DFT results

## ScPd (Pm-3m)
DFT-LDA results
density of states within about 0.2 eV of the Fermi level: 0.685 states/eV per atom
mean Fermi velocity: 6.220 10⁵ m/s

## FePt2Ni2 (R3m), (11-20) surface, 6.6 Å film
r²SCAN results
density of states within about 0.2 eV of the Fermi level: 0.686 states/eV per atom
spin polarisation near the Fermi level: -53.53 %
largest spin moment on one atom: 3.317 μB